Co<sub>8</sub>Pt (I4/mmm) was studied in DFT-PBEsol, where its total spin moment per formula unit equals 13.49 μB.